When Tl3Ce2ScS6 in C2/m is calculated with r²SCAN+rVV10, the volume magnetization μ0M is 0.074 T.

We ran r2SCAN on FePdAu in I4mm and found that its volume magnetization μ0M is 0.91 T and its Fermi-level spin polarization is -65 %.

When Fe5Ti3O12 in P1 is calculated with r²SCAN+U, the volume magnetization μ0M is 0.39 T.

When Rb3V2Cl9 in P6_3/mmc is calculated with r²SCAN+U+rVV10, the volume magnetization μ0M is 0.13 T.